Task: estimate the r²SCAN+rVV10 with HSE06 band edges result for the CsH(110)/CuGaSe₂(110) interface.
Answer: ΔEv (CsH relative to CuGaSe₂) -0.457 eV and ΔEc (CsH relative to CuGaSe₂) 1.40 eV

Task: estimate the r2SCAN result for rippite (NbKSi₂O₇).
Answer: maximum Pockels coefficient r_max 10.9 pm/V, maximum n³r 57.3 pm/V and maximum n³r/ε with ε along the applied field 8.22 pm/V

Task: estimate the HSE06 result for MgSr₂O₂I₂ (space group C2/m).
Answer: calculated lowest direct bandgap 4.522 eV

Task: estimate the r²SCAN+rVV10 result for amorphous Al50Y28Sc13La9 oxide (remark: a learned potential made the glass).
Answer: ion-clamped dielectric constant 3.46 and εs 14.2